Calculations on AsPN2F4 in Cm with DFT (LDA) yield a unit cell volume (16 atoms) of 213.1 Å³ and a volume per atom of 13.32 Å³. Calculations on terbium indate in P6$_{3}$cm, hexagonal with B3LYP yield a unit cell volume of 435.0 Å³ and a number of formula units Z of 6.